Simulation summary

- delafossite AgCoO2 (R-3m), temperature: 300: r2SCAN+U share of the heat-carrying phonons' scattering that is by four-phonon collisions at 300 K by the Boltzmann equation in r2SCAN+U 10 %, free path beyond which half of the heat is carried at 300 K by the Boltzmann equation in r2SCAN+U 101.1 nm, rise in the lattice thermal conductivity in r2SCAN+U at 300 K with one isotope of each element 1.4 %